Computed values

Crystal & Symmetry & Theory & Result \\
\hline
La1 Mg2 Ni1 Sr1 & P4/mmm & r2SCAN & mean net atomic charge of Sr from Bader analysis 1.06 e; mean net atomic charge of La from Bader analysis 0.72 e; mean net atomic charge of Mg from Bader analysis 0.67 e; mean net atomic charge of Ni from Bader analysis -3.13 e \\
CoInSi & P21/m & PBEsol & lowest ω$_{opt}$(Γ) (< 0 if imaginary) 107.8 cm^-1 \\